monoclinic ordered Cs₁.₅Na₀.₅AuSb (Pm, no. 6); DFT (r2SCAN); volume of the unit cell (8 atoms): 313.9 Å³
FeCr2O4 (Fd-3m); DFT (r2SCAN); unit-cell volume: 583.5 Å³; number of formula units Z: 8
orthorhombic IrOI₂ (Immm, no. 71); rVV10; unit cell volume (8 atoms): 202.3 Å³; volume per atom: 25.29 Å³
tetragonal GaZn₂LiO₄ (I4̄2m, no. 121); MACE-MPA-0 (machine-learned potential); unit cell volume: 189.6 Å³; number of formula units Z: 2
macedonite (lead titanate); PET-OMAD-S (machine-learned potential); unit cell volume: 63.17 Å³; number of atoms in the cell: 5
rhombohedral Zn₃Ba₃AsP₂H₃ (R3, no. 146); BLYP; unit cell volume (hexagonal axes, Z = 3): 778.2 Å³
orthorhombic Sn₂YKO₆ (Amm2, no. 38); DFT (r2SCAN) (remark: doubtful); volume of the unit cell (Z = 2): 265.0 Å³; volume per atom: 13.25 Å³
trigonal SnPbKH (P3m1, no. 156); r2SCAN+rVV10; volume of the unit cell: 113.9 Å³; number of formula units Z: 1